Be4Cu3Mn in Im-3m, (110)-oriented surface; learned potential, on a structure that it relaxed and DFT didn't; Cl adsorption energy from a machine-learned potential (structure relaxed with the same potential) -1.54 eV; E_ads(OH) from MLIP relaxation -1.36 eV; adsorption energy difference E_ads(Cl) − E_ads(OH) from MLIP relaxations -0.18 eV